First-principles data

| Compound | Symmetry | System | observed | Theory | Result |
|---|---|---|---|---|---|
| MgNbO3F | Pc | - | - | r2SCAN | ρ 4.47 g/cc; formation energy ΔE_cp relative to the most competing phases 70 meV atom⁻¹; cohesive energy E_c 6.06 eV/atom |
| SrRh2SbAs | I4mm | - | - | r2SCAN | ρ 7.53 g/cc; formation energy ΔE_cp relative to the most competing phases 29 meV atom⁻¹; cohesive energy E_c 4.43 eV/atom; electronic DOS g(E_F) 0.60 per eV per atom |
| Ca2Ir9B6 | R-3m | - | - | PBE | ρ 13.03 g/cc; formation energy ΔE_cp relative to the most competing phases 13 meV atom⁻¹; cohesive energy E_c 6.76 eV/atom; electronic DOS g(E_F) 0.35 per eV per atom |
| yttrium zirconium telluride (Y2Zr2Te5) | P-3m1 | - | - | PBE | ρ 6.13 g/cc; formation energy ΔE_cp relative to the most competing phases 204 meV atom⁻¹; cohesive energy E_c 4.65 eV/atom; electronic DOS g(E_F) 0.57 per eV per atom |
| lithium scandium oxide | Fd-3m | - | - | r2SCAN | ρ 3.40 g/cc; formation energy ΔE_cp relative to the most competing phases 50 meV atom⁻¹; cohesive energy E_c 6.02 eV/atom |
| PBrCl8 | Imm2 | - | - | r2SCAN+D4 | ρ 2.00 g/cc; formation energy ΔE_cp relative to the most competing phases 57 meV atom⁻¹ |
| YOCl | R-3m | - | - | r2SCAN+rVV10 | ρ 4.05 g/cc; formation energy ΔE_cp relative to the most competing phases -106 meV atom⁻¹; cohesive energy E_c 6.34 eV/atom |
| beryllium titanium oxide (Be2TiO4) | Fdd2 | - | - | r2SCAN | ρ 3.68 g/cc; cohesive energy E_c 6.40 eV/atom |
| KTaO3 | Pm-3m | +1% biaxial strain in the (001) plane | unstrained KTaO3 (perovskite type, Pm-3m): density 7.013 g/cm³ (X-ray cell volume) | r2SCAN | ρ 6.863 g/cc; average nearest-neighbor distance 2.170 Å; shortest bond length from O to its first coordination sphere 1.991 Å; first-shell O bond distance (max.) 2.018 Å; (001) out-of-plane strain -0.355 % |
| protactinium(IV) fluoride | P2_13 | - | PaF4 (monoclinic, ZrF4 type, C2/c): density 6.36 g/cm³ | r2SCAN | ρ 6.71 g/cc; formation energy ΔE_cp relative to the most competing phases 116 meV atom⁻¹; cohesive energy E_c 6.00 eV/atom |
| CaLaPBr2 | P2_1/m | no spin | - | r2SCAN+rVV10 | ρ 4.03 g/cc; cohesive energy E_c 4.63 eV/atom |
| AuAlSiTe4 | C2 | - | - | r2SCAN+rVV10 | ρ 5.78 g/cc; formation energy ΔE_cp relative to the most competing phases 58 meV atom⁻¹; cohesive energy E_c 3.39 eV/atom |